formula  functional  remark  conduction offset (film less substrate) [eV]
I-42d CuAlSe2(110) on I-42d CuInS2(110), fit 2  HSE06  this method missed its lab check  1.17